DFT results

Within r2SCAN+U, K2InPuCl6 (P21/c) is found to have a shortest Pu–Cl distance of 2.72 angstrom, a shortest In–Cl distance of 3.09 angstrom and a shortest K–Cl distance of 3.14 angstrom.
Ge1 V12 Zn3 (Pmmm) was studied in r2SCAN meta-GGA, where its closest V–V contact distance equals 2.37 angstrom, its shortest V–Zn distance equals 2.67 angstrom and its shortest V–Ge distance equals 2.68 angstrom.
Within r2SCAN+rVV10, Cs3 Ho2 Pm1 S6 (C2/m) is found to have a shortest Ho–S distance of 2.75 angstrom, a shortest Pm–S distance of 2.83 angstrom and a shortest Cs–S distance of 3.43 angstrom.
Within r2SCAN meta-GGA, Ga12 Mg6 Nb1 (R-3) is found to have a closest Ga–Ga contact distance of 2.80 angstrom, a shortest Mg–Ga distance of 2.82 angstrom and a shortest Nb–Ga distance of 2.83 angstrom.
Ca1 Sc2 Se4 (Fd-3m) was studied in r2SCAN+rVV10, where its shortest Sc–Se distance equals 2.72 angstrom and its shortest Ca–Se distance equals 2.76 angstrom.
La11 Ni4 Sn6 (C2/m) was studied in r2SCAN meta-GGA, where its closest Ni–Ni contact distance equals 2.44 angstrom, its shortest Ni–Sn distance equals 2.74 angstrom, its shortest La–Ni distance equals 2.84 angstrom and its shortest La–Sn distance equals 3.25 angstrom.
Al1 Sr1 (P6_3/mmc) was studied in r2SCAN+rVV10, where its closest Al–Al contact distance equals 2.59 angstrom and its shortest Sr–Al distance equals 3.45 angstrom.
Within r2SCAN meta-GGA, Mg1 P2 Pt7 Sn2 (I4/mmm) is found to have a shortest Pt–P distance of 2.31 angstrom, a shortest Mg–Pt distance of 2.73 angstrom and a shortest Pt–Sn distance of 2.78 angstrom.
ZrAu6Zn (C2/m) was studied in r2SCAN meta-GGA, where its shortest Au–Zn distance equals 2.74 angstrom and its shortest Zr–Au distance equals 2.86 angstrom.
Ag1 Pd4 Rh1 (Fddd) was studied in r2SCAN meta-GGA, where its shortest Rh–Pd distance equals 2.74 angstrom and its shortest Pd–Ag distance equals 2.76 angstrom.
Within r2SCAN meta-GGA, Be3 Pt4 Ta1 (P4/mmm) is found to have a shortest Pt–Be distance of 2.44 angstrom and a closest Ta–Ta contact distance of 2.80 angstrom.
Al4 Pt4 Sr3 (I-43m) was studied in r2SCAN meta-GGA, where its shortest Pt–Al distance equals 2.50 angstrom and its shortest Sr–Pt distance equals 3.22 angstrom.
Pd2 Pt1 Sn1 (F-43m) was studied in r2SCAN meta-GGA, where its closest Pd–Pd contact distance equals 2.76 angstrom, its shortest Pd–Pt distance equals 2.76 angstrom and its shortest Pd–Sn distance equals 2.76 angstrom.
Within r2SCAN+rVV10, Br3 Ca1 Rb1 (Pnma) is found to have a shortest Ca–Br distance of 2.86 angstrom and a shortest Rb–Br distance of 3.42 angstrom.
B4 Rh4 Sm1 (P4_2/nmc) was studied in r2SCAN meta-GGA, where its closest B–B contact distance equals 1.81 angstrom, its shortest Rh–B distance equals 2.20 angstrom and its shortest Sm–Rh distance equals 2.97 angstrom.
Within r2SCAN meta-GGA, Al2 O3 (P1) is found to have a shortest Al–O distance of 1.74 angstrom.
Ba1 Se7 Sr2 Th1 (Imm2) was studied in r2SCAN+rVV10, where its closest Se–Se contact distance equals 2.38 angstrom, its shortest Th–Se distance equals 2.91 angstrom, its shortest Sr–Se distance equals 3.23 angstrom and its shortest Ba–Se distance equals 3.24 angstrom.
Co1 Fe1 Si2 Y2 (P-4m2) was studied in r2SCAN meta-GGA, where its shortest Co–Si distance equals 2.34 angstrom, its shortest Fe–Si distance equals 2.34 angstrom and its shortest Y–Fe distance equals 2.90 angstrom.
ErSb (Pm-3m) was studied in r2SCAN+rVV10, where its shortest Er–Sb distance equals 3.24 angstrom.
Ni3 Se4 (R-3m) was studied in r2SCAN+rVV10, where its shortest Ni–Se distance equals 2.29 angstrom.
Fe1 Ru1 Ta2 (Fm-3m) was studied in r2SCAN meta-GGA, where its shortest Ta–Fe distance equals 2.70 angstrom and its shortest Ta–Ru distance equals 2.70 angstrom.
Al1 Lu3 O6 (R-3) was studied in r2SCAN meta-GGA, where its shortest Al–O distance equals 1.93 angstrom and its shortest Lu–O distance equals 2.16 angstrom.
Within r2SCAN+rVV10, C12H8Br2N2O2Ru (Pc) is found to have a shortest H–C distance of 1.08 angstrom, a shortest C–O distance of 1.15 angstrom, a shortest N–C distance of 1.34 angstrom, a shortest Ru–C distance of 1.86 angstrom and a shortest Ru–Br distance of 2.54 angstrom.
Mn2 Ni1 Se4 (C2/m) was studied in r2SCAN meta-GGA, where its shortest Mn–Se distance equals 2.53 angstrom and its shortest Ni–Se distance equals 2.53 angstrom.